DFT results

CrCu2Se4 [#40]
functional: HSE06
remark: another spin order may be lower
M_tot per f.u.: 0.90 Bohr magnetons

GaCo4Ca2P3 [#38]
functional: r²SCAN
magnetic moment: 0.00 μB per formula unit

magnesium indium telluride (MgIn2Te4) [#166]
functional: r²SCAN+rVV10
net magnetic moment: 0.00 μB/formula unit

LaMnCoGe2 [I-4m2]
functional: PBE
remark: not the ground state; doubtful
net moment: 2.24 μB/formula unit

Sc2ZnSe4 [#227]
functional: r²SCAN
net magnetic moment: 0.00 μB per formula unit

AlBe2CuO4 [#166]
functional: r²SCAN+U
total spin moment: 0.00 μB per formula unit

Cu3YS3 [#148]
functional: r²SCAN
magnetic moment: 0.00 μB per formula unit

CaAl4As4S [P63mc]
functional: r²SCAN
magnetic moment per formula unit: 0.00 μB

Cr2VScO6 [#146]
functional: BLYP
remark: not the ground state
magnetic moment per formula unit: 8.0 μB

FeNaAs2O7 [#5]
functional: r²SCAN
M_tot per f.u.: 0.00 Bohr magnetons

VKCs2Br6 [#225]
functional: PBEsol
total magnetic moment: 2.0 μB per formula unit

Pt2Ta [#71]
functional: r²SCAN+rVV10
net moment per formula unit: 0.00 μB